Simulation summary

Task: estimate the r2SCAN result for Sc2ZrN3 [Immm] (-1.5% uniaxial strain along [010]).
Answer: electronic density of states near the Fermi level (within about 0.2 eV) 0.184 states/eV per atom, strain energy per atom 3.750 meV per atom and applied uniaxial stress (σ > 0 for tension) -7.137 GPa

Q: What does r2SCAN give for Cu2NiSn3S8 [R-3m]?
A: The effective mass of electrons is 0.74 m_e.

Q: What does HSE06 give for CdLa3O [Pm-3m] (uniaxially strained by +1% along [110])?
A: The average volume per atom is 26.5 Å³ per atom.

Task: estimate the HSE06+BSE result for GaSiO3 [P-31m].
Answer: n at 589 nm including e–h interaction 1.938

Task: estimate the r2SCAN result for Hf2RuPdSb2 [I-42d].
Answer: electron mass m* in the basal (ab) plane 0.72 m_e and electron effective mass along the c axis 1.2 m_e

Task: estimate the HSE06 result for KPt2Se3 [R-3m].
Answer: calculated minimum direct band gap 1.57 eV

Task: estimate the r2SCAN result for MgTa4Rh5 [P4/mmm].
Answer: compression modulus 205 GPa

Q: What does r2SCAN give for Ca2AgGe2 [P4/mbm]?
A: The product of resistivity and electron mean free path along the least favourable axis is 31.0 ×10⁻¹⁶ Ω m².

Q: What does r2SCAN with HSE06 band edges give for a magnesium vacancy defect in LiNbO3-type magnesium metastannate (at the defect's most favorable μ limit)?
A: The defect formation energy at the valence band maximum (q = +3) is 2.20 eV, the defect formation energy at the valence band maximum (q = +2) is 2.78 eV, the defect formation energy at the valence band maximum (q = -1) is 6.08 eV and the defect formation energy at the valence band maximum (q = -2) is 8.19 eV.

Task: estimate the r2SCAN result for BaAg6Sn4 [P-6m2].
Answer: average Ba Bader charge 1.26 e, average Ag Bader charge -0.23 e and average Sn Bader charge 0.03 e

Q: What does r2SCAN give for W6O15N [Pm] (wavelength: 555, thickness: 200)?
A: The lowest principal plasma energy is 0.77 eV, the plasma frequency anisotropy ωp,mid/ωp,max along the principal axes is 0.62, the photon-energy span of the optically clear window above the lowest-lying plasmon mode is 1.07 eV, the spectral reflectance at 555 nm is 20 %, the −ε′/ε″ (555 nm) is 0.00 and the L* is 54.

Q: What does r2SCAN give for YScPd4Al2 [P-6m2]?
A: The σ_abs/V for a small spherical nanoparticle in water at λ = 400–700 nm is 24 μm²/μm³ and the σ_abs/V for a small spherical nanoparticle in water at λ = 700–1350 nm is 5.2 μm²/μm³.

Task: estimate the r2SCAN result for MgHfZr2 [P4/mmm].
Answer: reflectance at 450 nm 59 %, reflectance at 550 nm 59 %, reflectance at 633 nm 61 % and reflectance at 650 nm 61 %

Task: estimate the r2SCAN result for Au2Zn3 [P-3m1].
Answer: density of states at the Fermi energy including spin-orbit interaction 0.30 per eV per atom

Q: What does r2SCAN give for MoMn2 [Fd-3m]?
A: The unscreened Drude plasma frequency ħω_p is 2.24 eV, the lowest plasmon energy is 9.65 eV, the opaque-surface solar absorptance α_sol is 39 %, the visible light transmittance of a 10 nm film is 14 % and the average interband dielectric loss factor ε″ over the 800–2500 nm band is 49.

Q: What does r2SCAN give for the (01-12) surface of MnCu4Ga [P-3m1]?
A: The surface energy γ is 1.08 J/m^2.